| crystal | space group | functional | total spin moment per formula unit [μB] |
|---|---|---|---|
| LiAgCl₄ | C2/m, No. 12 | r2SCAN | 0.00 |